Simulation summary

r²SCAN run on N26Sc21Zr6 [R-3m] finished: ρ_calc = 4.95 g/cc, formation energy with respect to competing phases = 8 meV atom⁻¹, cohesion energy = 6.71 eV per atom, density of states at the Fermi level = 0.16 per eV per atom
r²SCAN run on F6GaLiSn [P312] finished: ρ_calc = 4.348 g/cc, mean nearest-neighbor separation = 1.968 Å, a-axis length = 5.149 Å, lattice parameter c = 5.147 Å, average of the 6 shortest interatomic distances from the Li site = 2.014 Å
rev-vdW-DF2 run on BiCdSc [P4/nmm] finished: ρ_calc = 8.07 g/cc, formation energy with respect to competing phases = 110 meV atom⁻¹, density of states at the Fermi level = 0.40 per eV per atom
r²SCAN run on Bi3Ni2 [R-3c] finished: ρ_calc = 11.15 g/cc, formation energy with respect to competing phases = 38 meV atom⁻¹, cohesion energy = 3.18 eV per atom, density of states at the Fermi level = 0.54 per eV per atom
r²SCAN run on Al3Mn [P-6m2] finished: ρ_calc = 3.77 g/cc, formation energy with respect to competing phases = 66 meV atom⁻¹, cohesion energy = 3.66 eV per atom, density of states at the Fermi level = 0.33 per eV per atom [observed: Al3Mn (phase not stated): density 3.896 g/cm³ (X-ray)]
r²SCAN run on Li3NbSe2Te2 [Cmm2] finished: ρ_calc = 3.270 g/cc, mean nearest-neighbor separation = 2.532 Å, a-axis length = 8.786 Å, average of the 4 shortest interatomic distances from the Li site = 2.717 Å
r²SCAN run on BaIrTe3 [P2_1/c] finished: ρ_calc = 6.98 g/cc, formation energy with respect to competing phases = 74 meV atom⁻¹, cohesion energy = 4.18 eV per atom
r²SCAN run on BaBeI6K2 [Cmc2_1] finished: ρ_calc = 3.68 g/cc, formation energy with respect to competing phases = 24 meV atom⁻¹, cohesion energy = 3.00 eV per atom
r²SCAN run on FeSb2Sc3Zr3 [P-62m] finished: ρ_calc = 5.89 g/cc
GGA-PBEsol run on Ga2MoTi3 [P-3m1] finished: ρ_calc = 6.90 g/cc, formation energy with respect to competing phases = -36 meV atom⁻¹, density of states at the Fermi level = 0.46 per eV per atom
r²SCAN run on CuN2Re [P6_3/mmc] finished: ρ_calc = 10.80 g/cc, formation energy with respect to competing phases = -127 meV atom⁻¹, cohesion energy = 5.42 eV per atom
r2SCAN+rVV10 run on melt-quenched amorphous Al0.49Si0.32Hf0.19O1.276N0.319 (remark: a learned potential made the glass) finished: volumetric mass density = 4.476 g/cc, E = 146.382 GPa, average cation CN = 4.556, average bond distance = 1.850 Å, energy of formation = -2.798 eV per atom
r²SCAN run on Ca2PrRh [Cmcm] finished: ρ_calc = 4.36 g/cc, formation energy with respect to competing phases = 10 meV atom⁻¹, density of states at the Fermi level = 0.47 per eV per atom
r2SCAN+rVV10 run on amorphous Sb24Te46Se30 (remark: a learned potential made the glass) finished: volumetric mass density = 5.530 g/cc, E = 19.606 GPa, mean coordination number = 2.467, average bond distance = 2.755 Å, energy of formation = -0.029 eV per atom
a learned potential run on amorphous La54Si39Ta7 oxynitride with 14% N finished: volumetric mass density = 5.254 g/cc, total atom concentration = 67.296 atoms/nm³, average cation coordination = 5.891
r²SCAN run on BaLaPt4 [F-43m] finished: ρ_calc = 14.25 g/cc, mean nearest-neighbor separation = 2.950 Å, a-axis length = 7.898 Å, average of the 16 shortest interatomic distances from the Ba site = 3.311 Å